Computed values

crystal, symmetry, system, method, remark, result
magnesium imide, "P6/m, #175", "manganese at the magnesium position (MnMg), 6j site at (0.07, 0.43, 0)", r2SCAN with HSE06 band edges, -, photoluminescence linewidth at 300 K for recombination of a conduction-band electron with the defect in charge state +1 0.68 eV
chalcopyrite cadmium tin phosphide, "I-42d, #122", phosphorus vacancy defect (VP), r2SCAN+rVV10 with HSE06 band edges, -, photoluminescence linewidth at 300 K for recombination of a conduction-band electron with the defect in charge state +1 0.24 eV
aluminum tantalate, "Pbcn, #60", native aluminum interstitial (Al_i), r2SCAN with HSE06 band edges, further charges may be stable, full width at half maximum of the emission band at 300 K for hole capture at charge +2 0.70 eV
MgAu2F8, "P21/c, #14", "sulfur at the fluorine position (SF), reduced coordinates (0.43, 0.7, 0.28), position 4e", r2SCAN with HSE06 band edges, -, full width at half maximum of the emission band at 300 K for hole capture at charge -1 0.53 eV
SrLa2O4, "Fd-3m, #227", strontium-on-lanthanum antisite (SrLa), r2SCAN with HSE06 band edges, further charges may be stable, photoluminescence linewidth at 300 K for recombination of a conduction-band electron with the defect in charge state 0 0.54 eV
Rb2In2(Te4O10)(TeO3)2, "P-1, #2", "fluorine at the oxygen position (FO), Wyck. 2i, x/a = 0.27, y/b = 0.89, z/c = 0.15", r2SCAN with HSE06 band edges, further charges may be stable, full width at half maximum of the emission band at 300 K for hole capture at charge -1 0.60 eV
double perovskite Cs2NaErCl6, -, erbium vacancy defect (VEr), r2SCAN+rVV10 with HSE06 band edges, further charges may be stable, photoluminescence linewidth at 300 K for recombination of a conduction-band electron with the defect in charge state -2 0.73 eV
ScInS3, Cmc21, Mg on Sc's site, r2SCAN+rVV10 with HSE06 band edges, -, photoluminescence linewidth at 300 K for recombination of a conduction-band electron with the defect in charge state 0 0.38 eV
GeAs2O4, "P21/c, #14", germanium vacancy defect (VGe), r2SCAN with HSE06 band edges, further charges may be stable, photoluminescence linewidth at 300 K for recombination of a conduction-band electron with the defect in charge state -1 0.69 eV
GeSiO4, "P3121, #152", native oxygen interstitial (O_i), r2SCAN with HSE06 band edges, -, full width at half maximum of the emission band at 300 K for hole capture at charge -1 0.88 eV
monoclinic aluminum niobate, -, "fluorine at the oxygen position (FO), Wyck. 4i, x/a = 0.14, y/b = 0, z/c = 0.03", r2SCAN with HSE06 band edges, -, full width at half maximum of the emission band at 300 K for hole capture at charge 0 0.61 eV
B-Ta2O5, C2/c, interstitial Ta, r2SCAN with HSE06 band edges, further charges may be stable, full width at half maximum of the emission band at 300 K for hole capture at charge +3 0.61 eV